Simulation summary

compound	space group	method	strongest infrared line [cm-1]	strongest infrared line's intensity [km/mol]	total infrared intensity [km/mol]	highest polar longitudinal frequency [cm-1]
LuSBr	Pmmn, no. 59	r²SCAN+rVV10 and r²SCAN	250	460	860	348
barium lanthanum chromium oxide BaLaCrO4	I4mm, no. 107	r²SCAN+U and HSE06	383	1482	6371	679
MgZrNi2Sb2	I-42d	DFT-r2SCAN	230	687	1675	267
iron molybdenum sulfide FeMo3S4	P-1, no. 2	r²SCAN and PBEsol+U	403	297	1988	408
o-silicon diphosphide	Pbam, no. 55	r²SCAN+rVV10 and r²SCAN	490	197	497	540
barium silver indium fluoride BaAgInF6	P312, no. 149	DFT-r2SCAN	433	513	1817	484
Ba2SnTe2S2	P2_1/m, no. 11	r²SCAN+rVV10 and r²SCAN	326	254	1501	359
PbFe3(P2O7)2	P2_1/c, no. 14	r²SCAN+U and HSE06	1144	1596	16238	1218
BaFe2(PO4)2	P1, no. 1	r²SCAN+U and HSE06	1088	1513	8572	1171
C4H6O6Zn	P2_1/c, no. 14	r²SCAN+rVV10 and r²SCAN	2940	3912	16413	3219
Ba2CrTaO6	Fm-3m	r²SCAN+U and HSE06	278	5638	12609	701
AlNbO4	C2/m	DFT-r2SCAN	509	1469	7252	1041